Formula, Symmetry, Functional, Result
TaBiO₄, I4₁/amd, PET-OMAD-S+D3(BJ) (machine-learned potential), cell volume V (Z = 4) 368.5 Å³; volume per atom 15.35 Å³
InCuSc2O4, P-6m2, r²SCAN, unit cell volume (Z = 1) 108.0 Å³
Cd₃Ca₂Se₄S, I-4m2, HSE06, cell volume V 613.2 Å³; number of atoms in the cell 20
Cd, Fm-3m, PBEsol, unit cell volume (4 atoms) 84.37 Å³
WZn₃O₅, P3, r²SCAN, unit-cell volume 305.1 Å³; number of formula units Z 3
ZnLiPS₄, I-4, r²SCAN, cell volume 298.8 Å³; number of formula units Z 2
Ta4MnSi, P4/mcc, SevenNet-l3i5 (machine-learned potential), unit cell volume (12 atoms) 194.5 Å³; volume per atom 16.21 Å³
beta-V₂Cu₂O₇, -, r2SCAN+U+rVV10, conventional cell volume 578.6 Å³; number of atoms in the cell 44; volume per atom 13.15 Å³